DFT results

Crystal & Space group & Method & Result \\
\hline
Pb2CdSe3 & P-3m1 & PET-OMAD-S (machine-learned potential) & standard entropy at 298.15 K 300.12 J/(mol K) \\
ZnNiBa$_{2}$ & R3m & PBEsol+DMFT at 600 K with a fixed double counting & DMFT magnetic-ion character of the band-edge states (lesser of the two edge values, 0 if there is no gap or a broad band defines it) 0.00 %; electronic heat capacity coefficient by DMFT 5.2 mJ/(mol K²) \\
Sr3MgAg3 & C2/m & r²SCAN & distance to the convex hull 14 meV/atom; E$_{coh}$ per atom 2.50 eV atom⁻¹; density of states at the Fermi level 0.52 per eV per atom; γ$_{bare}$ 8.54 mJ/(mol K²); mass density 4.76 g/cm^3 \\
WMo2S2Te4 & P3m1 & PBEsol+DMFT & coefficient of the T-linear term in the electronic heat capacity 1.584 mJ/(mol K²) \\
Al$_{2}$Pt$_{3}$Pd$_{3}$ & Pmmm & r²SCAN & distance to the convex hull 38 meV/atom; E$_{coh}$ per atom 5.23 eV atom⁻¹; density of states at the Fermi level 0.81 per eV per atom; γ$_{bare}$ 15.28 mJ/(mol K²); mass density 13.62 g/cm^3; formation energy with SOC -0.651 eV atom⁻¹ \\
PdAuZnGa & F-43m & r²SCAN & distance to the convex hull 87 meV/atom; E$_{coh}$ per atom 3.32 eV atom⁻¹; density of states at the Fermi level 0.28 per eV per atom; γ$_{bare}$ 2.68 mJ/(mol K²); mass density 12.09 g/cm^3; formation energy with SOC -0.363 eV atom⁻¹ \\
IrV$_{3}$GeSi$_{3}$ & R3 & PBEsol+DMFT & coefficient of the T-linear term in the electronic heat capacity 16.048 mJ/(mol K²) \\
GaMnCrC & P$\bar{3}$m1 & r²SCAN & distance to the convex hull 20 meV/atom; E$_{coh}$ per atom 4.41 eV atom⁻¹; density of states at the Fermi level 0.39 per eV per atom; γ$_{bare}$ 3.64 mJ/(mol K²); mass density 6.92 g/cm^3 \\